First-principles data

Compound & Space group & experimental value & Method & Formation energy [eV/atom] \\
\hline
rock-salt sodium fluoride & Fm-3m & formation enthalpy = -573.6 kJ/mol, or -2.972 eV/atom (villiaumite, 298 K) & vdW-DF2 & -3.0 \\